* Sc3GaO (#194): r2SCAN distance between the nearest scandium and oxygen atoms 2.20 angstrom, distance between the nearest scandium and gallium atoms 3.06 angstrom
* NaTlTcCl6 (#163): r2SCAN+rVV10 distance between the nearest technetium and chlorine atoms 2.37 angstrom, distance between the nearest sodium and chlorine atoms 2.76 angstrom, distance between the nearest thallium and chlorine atoms 3.11 angstrom